First-principles data

According to r²SCAN+rVV10, TiSe2 (space group R-3m) has a calculated monolayer band gap of 0.00 eV.